Simulation summary

Formula	Space group	Case	Method	Result
cubic Al$_{4}$Ir$_{3}$Ni$_{4}$Si$_{4}$	P$\bar{4}$3m	-	r2SCAN	density 8.92 g/cm^3; atomization energy per atom 5.42 eV per atom; density of states at the Fermi level 0.50 per eV per atom
triclinic MnMg$_{2}$SbO$_{6}$	P1	-	r2SCAN+U	Mg-projected mean phonon frequency 331 1/cm; Mn-projected mean phonon frequency 275 1/cm; Sb-projected mean phonon frequency 240 1/cm; O-projected mean phonon frequency 459 1/cm
Ba2Cu2USe5	C2/m	-	r2SCAN+rVV10	average partial charge on barium by Bader partitioning 1.44 e; average partial charge on copper by Bader partitioning 0.35 e; average partial charge on uranium by Bader partitioning 1.91 e; average partial charge on selenium by Bader partitioning -1.10 e
Sr$_{2}$V$_{0.375}$Ti$_{0.625}$O$_{4}$	I4/mmm	chemically disordered alloy	r2SCAN+U	volume per atom 14 A^3/atom
monoclinic Sn$_{2}$PdRhLa	P2$_{1}$/m	-	r2SCAN	second-order elastic constant C$_{11}$ 158 GPa; second-order elastic constant C$_{12}$ 73.7 GPa; second-order elastic constant C$_{13}$ 102 GPa; second-order elastic constant C$_{22}$ 147 GPa; second-order elastic constant C$_{23}$ 98.1 GPa; second-order elastic constant C$_{33}$ 139 GPa
trigonal NpMnTlCl$_{6}$	P$\bar{3}$1c	-	r2SCAN+U+rVV10	magnetic polarization J 0.043 T
Fm-3m LaP(100) on F-43m TiPtGe(110), fit 2	-	-	r2SCAN+rVV10	work of separation (WoS) 1.80 J/m2; shortest interatomic distance across the interface 2.48 angstrom; interfacial dipole -0.647 eV
CrB4	Immm	+0.8% biaxial strain in the (001) plane	LDA	near-Fermi-level density of states (DOS, window half-width ≈ 0.2 eV) 0.123 states/eV per atom
rhombohedral YRbS$_{2}$	R$\bar{3}$m	-	r2SCAN and r2SCAN+rVV10	highest polar LO phonon frequency 318 1/cm
orthorhombic Cd$_{2}$HgSe$_{2}$S	Cmc2$_{1}$	-	r2SCAN+rVV10 and r2SCAN	frequency ω of the strongest infrared-active mode 165 1/cm; integrated molar absorption coefficient of the strongest IR band 246 km/mol; total intensity of the IR-active modes 1369 km/mol; highest polar LO phonon frequency 290 1/cm
tetragonal Ru$_{2}$TaCa$_{2}$	I4/mmm	-	r2SCAN	density 7.23 g/cm^3; energy above the lowest-energy combination of other phases 47 meV atom⁻¹; atomization energy per atom 5.11 eV per atom; density of states at the Fermi level 0.52 per eV per atom
hexagonal Ba$_{3}$BO$_{3}$As	P6$_{3}$/mmc	carriers: holes	HSE06	smallest principal hole effective mass (HSE06) 0.26 m_e; maximum effective mass of holes over all directions with the HSE06 hybrid functional 4.35 m_e; assured hole DOS mass m$_{dh}$ calculated with the HSE06 hybrid functional 3.03 m_e; HSE06 hole complexity factor 11.5; assured HSE06 complexity factor for holes 9.5; minimum same-k energy spacing between the topmost valence band and the next near the valence band maximum in HSE06 0.30 eV